Formula & Symmetry & Case & Method & Remark & Result \\
\hline
tetragonal MoSnCrO6 & P42nm & - & r2SCAN+U & - & elastic stiffness C11 292 GPa; elastic stiffness C12 196 GPa; elastic stiffness C13 162 GPa; elastic stiffness C33 453 GPa; elastic stiffness C44 118 GPa; elastic stiffness C66 217 GPa \\
rhombohedral Y2O3 & R-3c & - & r²SCAN & - & frequency of the strongest IR mode 288 cm^-1; maximum IR mode intensity 1876 km/mol; total intensity of the IR-active modes 4526 km/mol; maximum polar LO phonon wavenumber 624 cm^-1 \\
triclinic C16H20Cl2CuN4O10 & P-1 & - & r2SCAN+rVV10 & - & Bader volume averaged over N sites 12.8 Å³; Bader volume averaged over H sites 5.5 Å³; Bader volume averaged over Cu sites 10.8 Å³; Bader volume averaged over C sites 9.0 Å³; Bader volume averaged over O sites 16.1 Å³; Bader volume averaged over Cl sites 5.4 Å³ \\
(100) monoclinic Tl2CaBr4 surface & C2/m & 12.2 Å film & r²SCAN & - & E_vac − E_VBM 6.50 eV \\
CsHS2O7 & P-1 & P substituting for O (site 7 of 7), 1 in 28 & vdW-DF2 & doubtful: it includes the strain energy of another functional's geometry & ΔE_sub 3.07 eV \\
chalcopyrite In0.5Ga0.5P & - & - & r²SCAN & - & hole Fröhlich polaron binding energy 12 meV; electron Fröhlich polaron binding energy 6 meV \\
monoclinic NdLiP4O12 & C2/c & - & r²SCAN & without LO-TO splitting & top zone-centre optical mode 1316 cm^-1 \\
Ti2Pt9Cu & P4/mmm & - & r²SCAN & - & Cu quadrupolar coupling constant CQ (absolute value) 6.28 MHz; maximum copper nuclear quadrupole resonance (NQR) frequency 3.14 MHz \\
tetragonal Ir4MoHf5 & P4/mmm & - & SevenNet-l3i5 (machine-learned potential) & - & volume per atom 18.0 Å³ per atom \\
Al2MnWO8 & Cmmm & - & PBEsol+SOC & - & maximum atom-resolved spin moment 2.645 μB; largest magnitude of the atomic orbital moment μL 0.017 μB \\
tetragonal Sn2Mg2Ba & P4/nmm & - & r2SCAN + spin-orbit coupling & The undoped crystal's own electrons and holes change the coefficient by 10 μV/K or more up to 10²¹ per cm³ at 300 K, up to 10²¹ at 600 K and up to 10²¹ at 900 K, and the second set's often at heavier doping and lower temperature too. Those values, of which some even have their sign reversed, hang on the overlap, and on giving electrons and holes the same relaxation time. r2SCAN can close a real gap. HSE06 gives these bands no gap & Seebeck coefficient S of the undoped material at 300 K 3 μV/K; Seebeck coefficient S of the undoped material at 900 K -1 μV/K \\
orthorhombic SnHgLi2S2Te2 & Ama2 & - & mBJ & - & computed band-gap energy 0.00 eV \\
trigonal InNiTlF6 & P312 & - & r2SCAN+U & - & distance to the convex hull 33 meV per atom; mass per unit volume 5.24 g/cm³; energy of formation including the spin-orbit interaction -2.425 eV per atom \\
(120) tetragonal RhCo4 surface & I4/m & - & r²SCAN & - & E_surf 2.50 J/m^2 \\
monoclinic PtPd2Y3 & P21/m & - & r²SCAN & - & enthalpy of formation -1.07 eV per atom \\
tetragonal AuMnTi2 & P4/mmm & - & r²SCAN & - & shear modulus of elasticity 52.8 GPa; Young's modulus of elasticity 138 GPa; Poisson's coefficient ν 0.30; mass per unit volume 8.89 g/cm³; B 117 GPa; elastic anisotropy (universal index) 1.8 \\
tetragonal InMg2AgTe4 & I-42m & F_{Te} defect & r2SCAN+rVV10 with HSE06 band edges & - & trap level Et − Ev (+/0) 1.09 eV; donor ionization energy (+/0) 0.96 eV; acceptor ionization energy (0/-) 1.16 eV; trap depth Ec − Et (0/-) 0.89 eV \\
tetragonal Bi4PdRh3Sr2 & P-4m2 & - & r2SCAN+rVV10 & - & interband imaginary permittivity ε″ at 0.5 eV 56; interband imaginary permittivity ε″ at 0.75 eV 46; interband imaginary permittivity ε″ at 1 eV 32; interband imaginary permittivity ε″ at 1.25 eV 22; interband imaginary permittivity ε″ at 1.5 eV 13; interband imaginary permittivity ε″ at 2 eV 9.4 \\
Ba3P4 & Fdd2 & - & r2SCAN+rVV10 & - & Bader volume averaged over Ba sites 28.3 Å³; Bader volume averaged over P sites 31.0 Å³ \\
CuAlI2Cl2 & C2 & - & r²SCAN & - & non-SOC r2SCAN band gap 3.16 eV \\
α-SnS & - & +1% biaxial strain in the (100) plane & r²SCAN & - & strain energy per atom 1.112 meV per atom; mean in-plane stress σ∥ (positive = tensile) 0.681 GPa \\
orthorhombic ThP7 & P212121 & - & r²SCAN & - & EFG Vzz (Th) 14.5 ×10²¹ V/m²; Th quadrupolar asymmetry parameter ηQ 0.55; Th quadrupolar coupling constant CQ (absolute value) 1089 MHz; maximum thorium nuclear quadrupole resonance (NQR) frequency 310 MHz \\
orthorhombic BeGeN2 & Pna21 & N_{i} defect, in equilibrium with the phases into which the crystal would decompose & r2SCAN with HSE06 band edges & - & defect formation energy E^f for a mid-gap Fermi level 6.14 eV \\
monoclinic V2Mg2IBr7 & Cm & - & HSE06+D3(BJ) & not the ground state & enthalpy of formation -1.71 eV per atom \\
orthorhombic AlKBr4 & Pnna & - & r2SCAN+rVV10 & - & vibrational Helmholtz free energy at 50 K 24 meV per atom; vibrational Helmholtz free energy at 100 K 16 meV per atom; vibrational Helmholtz free energy at 200 K -14 meV per atom; vibrational Helmholtz free energy at 298 K -55 meV per atom; vibrational Helmholtz free energy at 600 K -222 meV per atom; vibrational Helmholtz free energy at 1000 K -504 meV per atom \\
triclinic C32H20Br4N6NiS4 & P-1 & - & r2SCAN+rVV10 & - & enthalpy of formation 0.09 eV per atom \\
rhombohedral Rh3InSr2O8 & R3m & - & r²SCAN & - & computed minimum direct band gap 1.56 eV \\
orthorhombic CoLaO3 & Pnma & - & r2SCAN+U & - & Bader volume averaged over La sites 17.1 Å³; Bader volume averaged over Co sites 7.2 Å³ \\
triclinic GaRbBr6 & P1 & Te_{Br} defect (site 3 of 6), 1 in 18 & LDA & - & net spin magnetisation per cell 1 μB; maximum atom-resolved spin moment 0.345 μB \\
monoclinic AlGa3PN3 & Pm & - & r²SCAN & - & average nearest-neighbor distance around N (CN = 4) 1.977 angstrom; average nearest-neighbor distance around P (CN = 4) 2.263 angstrom \\
monoclinic Mo2AlNaO8 & C2/c & at 300 K & r²SCAN & - & a-axis phonon thermal conductivity κph 2.5 W/(m K); κ_lat (b axis) 1.5 W/(m K); κL along c 1.1 W/(m K) \\
monoclinic Sn2CaSrBr8 & P2/m & - & r2SCAN+rVV10 & - & Ca quadrupolar coupling constant CQ (absolute value) 0.573 MHz; maximum calcium nuclear quadrupole resonance (NQR) frequency 0.116 MHz; EFG Vzz (Sn) -1.56 ×10²¹ V/m²; Sn quadrupolar asymmetry parameter ηQ 0.46 \\